{"formula": "RuAl2", "sg": "P63/mmc", "xc": "HSE06+D3", "unit cell volume [Å³]": 91.74, "number of atoms in the cell": 6}
{"formula": "Mo4HfN4", "sg": "#87", "xc": "GGA-PBEsol", "unit cell volume [Å³]": 194.4, "number of atoms in the cell": 18}
{"formula": "RuNiGe2", "sg": "Pmn21", "xc": "GGA-PBE", "volume of the conventional unit cell [Å³]": 115.6, "number of formula units Z": 2}
{"formula": "V2CAs MAX phase", "xc": "PBE0", "cell volume V [Å³]": 91.60, "number of atoms in the cell": 8}
{"formula": "Ni3VO5", "sg": "Cm", "xc": "r2SCAN+U", "conventional cell volume [Å³]": 179.6, "number of formula units Z": 2}
{"formula": "CuPt6Zr", "sg": "#123", "xc": "r²SCAN", "cell volume (Z = 1) [Å³]": 122.8}
{"formula": "SrPdCuSi2", "sg": "I-4m2", "xc": "r²SCAN", "cell volume (10 atoms) [Å³]": 179.1, "volume per atom [Å³]": 17.91}
{"formula": "orthorhombic TiLa2O5", "xc": "PET-MAD-S 1.6 (machine-learned potential)", "volume of the conventional unit cell (32 atoms) [Å³]": 495.2, "volume per atom [Å³]": 15.47}
{"formula": "NiCo2Cl6", "sg": "P-3m1", "xc": "r2SCAN+U", "unit-cell volume (9 atoms) [Å³]": 196.4}
{"formula": "Zn2PdY3", "sg": "#164", "xc": "HSE", "unit cell volume (6 atoms) [Å³]": 135.2}
{"formula": "SnS3", "sg": "#129", "xc": "PET-OMat-S (machine-learned potential)", "remark": "doubtful: it relaxed to a cell whose proportions differ from the given one's by over 8%", "cell volume [Å³]": 197.5, "number of formula units Z": 2, "volume per atom [Å³]": 24.69}
{"formula": "NiCoMn2", "sg": "#47", "xc": "GGA-PBE", "unit-cell volume [Å³]": 44.83, "number of formula units Z": 1}
{"formula": "Pt2Ru4WTa", "sg": "#12", "xc": "rVV10", "cell volume (16 atoms) [Å³]": 244.8}
{"formula": "Al3NiPt2Ti3", "sg": "#189", "xc": "BLYP", "unit cell volume [Å³]": 144.0, "number of atoms in the cell": 9, "volume per atom [Å³]": 16.00}
{"formula": "Ca2Zn3", "sg": "P4/mbm", "xc": "GGA-PBEsol", "volume of the unit cell [Å³]": 224.1, "number of atoms in the cell": 10, "volume per atom [Å³]": 22.41}
{"formula": "Nb7Ba8O24", "sg": "#156", "xc": "r²SCAN", "conventional cell volume [Å³]": 564.7, "number of formula units Z": 1, "volume per atom [Å³]": 14.48}
{"formula": "CaAs2O6", "sg": "P63/mcm", "xc": "r²SCAN", "cell volume V (36 atoms) [Å³]": 414.7}
{"formula": "AlGe2AsO8", "sg": "#65", "xc": "r²SCAN", "unit-cell volume [Å³]": 219.1, "number of formula units Z": 2}
{"formula": "Li3InO2", "sg": "#67", "xc": "MACE-MPA-0 (machine-learned potential)", "remark": "doubtful: it relaxed to a cell whose proportions differ from the given one's by over 8%", "volume of the conventional unit cell [Å³]": 362.1, "number of formula units Z": 4}
{"formula": "Bi8Ni8Pr7Sr", "sg": "#216", "xc": "HSE", "unit-cell volume [Å³]": 2347, "number of atoms in the cell": 96, "volume per atom [Å³]": 24.45}
{"formula": "Ga2Ru", "sg": "#70", "xc": "HSE", "unit-cell volume (24 atoms) [Å³]": 335.3}
{"formula": "La2AsSb", "sg": "#123", "xc": "GGA-PBEsol", "conventional cell volume [Å³]": 124.5, "number of atoms in the cell": 4}
{"formula": "Lu2ThO4F2", "sg": "P-3m1", "xc": "r²SCAN", "volume of the unit cell [Å³]": 119.2, "number of formula units Z": 1}
{"formula": "ThCr2Si2-type Ni2BaAs2", "xc": "r²SCAN", "cell volume [Å³]": 201.0, "number of atoms in the cell": 10}